Computed values

[DFT (HSE06)] Mg3Ni3Fe2O9 in P31m, #157, start: HSE06: HSE06 generalized Kohn–Sham gap underlying the G₀W₀ calculation = 3.21 eV